Compound & Symmetry & Method & Result \\
\hline
tetragonal TaNbGe2As2 & P4mm, No. 99 & DFT (r2SCAN) & interband ε2 (0.5 eV) 12; interband ε2 (0.75 eV) 11; interband ε2 (1 eV) 17; interband ε2 (1.25 eV) 15; interband ε2 (1.5 eV) 17; interband ε2 (2 eV) 17 \\
hexagonal Mo9Se11 & P6_3/m, No. 176 & DFT (r2SCAN) & interband ε2 (3 eV) 10; interband ε2 (5 eV) 10 \\
monoclinic Nb6C5 & C2/m, No. 12 & DFT (r2SCAN) & interband ε2 (3 eV) 14; interband ε2 (5 eV) 11 \\
hexagonal Sc3SiN2 & P6_3/mmc, No. 194 & DFT (r2SCAN) & interband ε2 (0.5 eV) 27; interband ε2 (0.75 eV) 25; interband ε2 (1 eV) 24; interband ε2 (1.25 eV) 25; interband ε2 (1.5 eV) 20; interband ε2 (2 eV) 12 \\
tetragonal RhZnGa4 & I4/mcm, No. 140 & DFT (r2SCAN) & interband ε2 (0.5 eV) 76; interband ε2 (0.75 eV) 67; interband ε2 (1 eV) 58; interband ε2 (1.25 eV) 27; interband ε2 (1.5 eV) 22; interband ε2 (2 eV) 16 \\
tetragonal ZnGa4 & P-42_1c, No. 114 & DFT (r2SCAN) & interband ε2 (0.5 eV) 223; interband ε2 (0.75 eV) 150; interband ε2 (1 eV) 98; interband ε2 (1.25 eV) 55; interband ε2 (1.5 eV) 39; interband ε2 (2 eV) 24 \\
hexagonal Ba5Al5Bi & P-6m2, No. 187 & DFT (r2SCAN) & interband ε2 (3 eV) 14; interband ε2 (5 eV) 3.9 \\
cubic NbPtCuZn & F-43m, No. 216 & DFT (r2SCAN) & interband ε2 (3 eV) 12; interband ε2 (5 eV) 10 \\
tetragonal MgIr2Sn & P4/mmm, No. 123 & DFT (r2SCAN) & interband ε2 (0.5 eV) 88; interband ε2 (0.75 eV) 38; interband ε2 (1 eV) 19; interband ε2 (1.25 eV) 14; interband ε2 (1.5 eV) 12; interband ε2 (2 eV) 13 \\
orthorhombic LaRu2Ga3 & Cmcm, No. 63 & DFT (r2SCAN) & interband ε2 (0.5 eV) 73; interband ε2 (0.75 eV) 60; interband ε2 (1 eV) 39; interband ε2 (1.25 eV) 27; interband ε2 (1.5 eV) 23; interband ε2 (2 eV) 14 \\
orthorhombic Pd6CuIn5 & Immm, No. 71 & DFT (r2SCAN) & interband ε2 (3 eV) 8.6; interband ε2 (5 eV) 6.9 \\
orthorhombic Dy4Ni13C4 & Cmmm, No. 65 & DFT (r2SCAN) & interband ε2 (3 eV) 12; interband ε2 (5 eV) 7.4 \\
cubic MgRhSb & F-43m, No. 216 & DFT (r2SCAN) & interband ε2 (0.5 eV) 46; interband ε2 (0.75 eV) 18; interband ε2 (1 eV) 7.4; interband ε2 (1.25 eV) 4.5; interband ε2 (1.5 eV) 3.3; interband ε2 (2 eV) 7.5 \\
LaNiCuGe2 & P4/nmm & DFT (r2SCAN) & interband ε2 (3 eV) 12; interband ε2 (5 eV) 8.7 \\
trigonal Hf2TiRh3 & P-3m1, No. 164 & DFT (r2SCAN) & interband ε2 (0.5 eV) 47; interband ε2 (0.75 eV) 27; interband ε2 (1 eV) 16; interband ε2 (1.25 eV) 11; interband ε2 (1.5 eV) 9.6; interband ε2 (2 eV) 6.8 \\
tetragonal V5MoFe4 & P4/mmm, No. 123 & DFT (r2SCAN) & interband ε2 (3 eV) 23; interband ε2 (5 eV) 10 \\
tetragonal Nb4AlSb2 & I4/mcm, No. 140 & DFT (r2SCAN) & interband ε2 (0.5 eV) 37; interband ε2 (0.75 eV) 36; interband ε2 (1 eV) 26; interband ε2 (1.25 eV) 24; interband ε2 (1.5 eV) 28; interband ε2 (2 eV) 25 \\
Ti2Ni9Zn & P4/mmm & DFT (r2SCAN) & interband ε2 (0.5 eV) 38; interband ε2 (0.75 eV) 30; interband ε2 (1 eV) 36; interband ε2 (1.25 eV) 57; interband ε2 (1.5 eV) 60; interband ε2 (2 eV) 40 \\
rhombohedral BaSrPdIn & R3m, No. 160 & r2SCAN+rVV10 & interband ε2 (3 eV) 4.6; interband ε2 (5 eV) 2.7 \\
tetragonal PdCuZn & I4mm, No. 107 & DFT (r2SCAN) & interband ε2 (0.5 eV) 71; interband ε2 (0.75 eV) 38; interband ε2 (1 eV) 21; interband ε2 (1.25 eV) 14; interband ε2 (1.5 eV) 11; interband ε2 (2 eV) 10 \\
tetragonal TiAl2Ge & I4/mmm, No. 139 & DFT (r2SCAN) & interband ε2 (3 eV) 26; interband ε2 (5 eV) 17 \\
orthorhombic Mg3Rh2Pt & Cmmm, No. 65 & DFT (r2SCAN) & interband ε2 (3 eV) 7.9; interband ε2 (5 eV) 5.4 \\
trigonal Sn3Se2S & P-3m1, No. 164 & r2SCAN+rVV10 & interband ε2 (0.5 eV) 20; interband ε2 (0.75 eV) 17; interband ε2 (1 eV) 19; interband ε2 (1.25 eV) 23; interband ε2 (1.5 eV) 26; interband ε2 (2 eV) 38 \\
VMoB & Pnma & DFT (r2SCAN) & interband ε2 (3 eV) 20; interband ε2 (5 eV) 14 \\
tetragonal ZrIr2Zn & P4/mmm, No. 123 & DFT (r2SCAN) & interband ε2 (0.5 eV) 13; interband ε2 (0.75 eV) 14; interband ε2 (1 eV) 22; interband ε2 (1.25 eV) 31; interband ε2 (1.5 eV) 31; interband ε2 (2 eV) 28 \\
orthorhombic Ca4PdSn8 & Pmm2, No. 25 & DFT (r2SCAN) & interband ε2 (3 eV) 9.2; interband ε2 (5 eV) 5.3 \\
monoclinic Sr4Ir2Zn3 & C2/m, No. 12 & DFT (r2SCAN) & interband ε2 (0.5 eV) 59; interband ε2 (0.75 eV) 44; interband ε2 (1 eV) 28; interband ε2 (1.25 eV) 19; interband ε2 (1.5 eV) 16; interband ε2 (2 eV) 11 \\
cubic YMgCuAg & F-43m, No. 216 & DFT (r2SCAN) & interband ε2 (0.5 eV) 72; interband ε2 (0.75 eV) 36; interband ε2 (1 eV) 18; interband ε2 (1.25 eV) 11; interband ε2 (1.5 eV) 9.5; interband ε2 (2 eV) 4.9 \\
tetragonal Mg3VIr4 & P4/mmm, No. 123 & DFT (r2SCAN) & interband ε2 (3 eV) 21; interband ε2 (5 eV) 8.5 \\
MoCrCo & Imma & DFT (r2SCAN) & interband ε2 (0.5 eV) 103; interband ε2 (0.75 eV) 77; interband ε2 (1 eV) 59; interband ε2 (1.25 eV) 52; interband ε2 (1.5 eV) 52; interband ε2 (2 eV) 38 \\
hexagonal MnNiGe & P-62m, No. 189 & DFT (r2SCAN) & interband ε2 (0.5 eV) 40; interband ε2 (0.75 eV) 29; interband ε2 (1 eV) 36; interband ε2 (1.25 eV) 27; interband ε2 (1.5 eV) 22; interband ε2 (2 eV) 18 \\
Ba2ZnAl7 & P-4m2 & DFT (r2SCAN) & interband ε2 (0.5 eV) 49; interband ε2 (0.75 eV) 40; interband ε2 (1 eV) 24; interband ε2 (1.25 eV) 17; interband ε2 (1.5 eV) 20; interband ε2 (2 eV) 33 \\